Simulation summary

orthorhombic Ca2CoPtN2 (space group No. 47); OFR2; cell volume 92.21 Å³; number of formula units Z 1; volume per atom 15.37 Å³
orthorhombic K3WO5 (space group No. 36); r²SCAN+U; cell volume 1458 Å³; number of formula units Z 8
trigonal NbIrCuAl5 (space group No. 156); PET-OMat-S (machine-learned potential); cell volume 126.6 Å³; number of formula units Z 1; volume per atom 15.82 Å³
tetragonal Ag3MnS4 (space group No. 121); DFT (r2SCAN); cell volume (16 atoms) 346.2 Å³; volume per atom 21.64 Å³
tetragonal TaHfC2 (space group No. 123); PET-OMat-S (machine-learned potential); cell volume (4 atoms) 47.19 Å³; volume per atom 11.80 Å³
monoclinic Ca2NiGe2 (space group No. 12); DFT (r2SCAN); cell volume (Z = 4) 413.2 Å³
rhombohedral LiSbOSe (space group No. 160); DFT (PBEsol); cell volume (hexagonal axes) 203.0 Å³; number of formula units Z 3; volume per atom 16.91 Å³
tetragonal CdSnO2 (space group No. 129); revPBE+D3; cell volume 129.7 Å³; number of formula units Z 2